First-principles data

Task: estimate the r2SCAN with HSE06's shift result for non-crystalline GeTeSe (atomic ratio Ge:Te:Se = 14:46:40) (remark: a learned potential made the glass; this method failed a lab check: Tauc gap, between like materials).
Answer: theoretical Tauc bandgap Eg 0.800 eV

Task: estimate the DFT-r2SCAN result for BaSr2Ni [Pnna].
Answer: heat of formation 0.05 eV per atom

Q: What does DFT-r2SCAN give for Hf4Rh3Cu [I4/mmm]?
A: The Hf-5d N(EF) per eV per Hf atom is 0.71, the Rh-4d N(EF) per eV per Rh atom is 0.59 and the Cu-3d N(EF) per eV per Cu atom is 0.079.

Q: What does r2SCAN+rVV10 give for Rb3BrCl6 [Pbam]?
A: The bromine electric field gradient (Vzz) is -105 ×10²¹ V/m², the asymmetry parameter of the electric field gradient at Br is 0.09, the Br quadrupolar coupling constant CQ (absolute value) is 787 MHz and the highest ν_NQR(Br) is 394 MHz.

Q: What does DFT-r2SCAN give for the (0 1 0) surface of Ba2MoO5 [Pna21]?
A: The VBM depth below vacuum is 3.97 eV.

Task: estimate the DFT-HSE06 result for Rh2UO6 [P42/mnm].
Answer: theoretical smallest direct gap 2.19 eV, theoretical Eg (with SOC) 1.95 eV and theoretical spin-orbit-corrected direct band-gap energy 2.06 eV

Task: estimate the DFT-r2SCAN result for CaYPS [R3m].
Answer: modulus of rigidity (Hill average) 50.15 GPa, VRH-averaged elastic modulus E 121.6 GPa, elastic stiffness constant C11 138.7 GPa, elastic stiffness constant C12 35.80 GPa, elastic stiffness constant C13 40.57 GPa and elastic stiffness constant C33 123.6 GPa

Q: What does DFT-r2SCAN give for ordered Hf0.5Zr0.5N [R-3m]?
A: The elastic stiffness constant C11 is 477 GPa, the elastic stiffness constant C12 is 152 GPa, the elastic stiffness constant C13 is 187 GPa, the elastic stiffness constant C33 is 425 GPa, the elastic stiffness constant C44 is 197 GPa and the elastic stiffness constant C14 is 48.2 GPa.

Task: estimate the r2SCAN+rVV10 with HSE06 band edges result for a tungsten ditelluride/MoxW1−xSe2 (x = 0.25) heterobilayer (remark: this method failed a lab check: barrier for holes).
Answer: band offset VBM(bottom layer) − VBM(top layer) -0.610 eV

Task: estimate the DFT-r2SCAN result for strontium zinc tungstate [P21/c].
Answer: ΔE_hull 0.0 meV per atom, cohesive energy (E_coh) 5.72 eV per atom, mass density 6.92 g/cc and formation energy with SOC -2.703 eV per atom

Q: What does DFT-HSE06 give for Ag substituting for Cu in CuAl7 [P4/mmm] (1 in 8)?
A: The mean density of states in a window of roughly ±0.4 eV centred on EF is 0.311 states/eV per atom.

Task: estimate the r2SCAN+rVV10 result for copper(II) tetrachlorogallate [P21/c].
Answer: rms displacement u_rms of Cl along [100] at T = 298 K 0.190 angstrom, root-mean-square displacement of chlorine atoms along b at 298 K 0.189 angstrom and root-mean-square displacement of chlorine along the c axis at 298 K 0.175 angstrom

Q: What does DFT-r2SCAN give for Ba2Zn5Ga3 [P-4m2]?
A: The plasma frequency is 4.35 eV, the rms band velocity at the Fermi level is 5.41 ×10⁵ m/s, the ρ0λ product is 15.6 ×10⁻¹⁶ Ω m², the minimum plasma frequency is 3.55 eV, the highest plasma frequency ωp in any direction is 4.70 eV and the electrical resistivity times electron mean free path (ρ·λ) for transport along the best axis is 12.9 ×10⁻¹⁶ Ω m².

Task: estimate the DFT-r2SCAN result for TiMnAu4 [P4/mmm].
Answer: mean atomic volume 16.9 Å3/atom

Task: estimate the r2SCAN+rVV10 result for RbPuSeS [R3m].
Answer: net magnetization 1.25 μ_B/atom

Task: estimate the DFT-r2SCAN result for the (0 1 0) surface of Pt2AuZn4 [Cmmm] (outermost layer half a layer of AuZn2, subsurface Pt).
Answer: work function 4.58 eV